First-principles data

Calculations on VMo₂Co₉ intermetallic (P3̄m1) with optB86b-vdW (remark: doubtful: it includes the strain energy of another functional's geometry) yield an E_f of -0.10 eV atom⁻¹.

Calculations on NbMn5Ru4 (Cmmm) with r2SCAN meta-GGA yield an E_f of -0.09 eV atom⁻¹.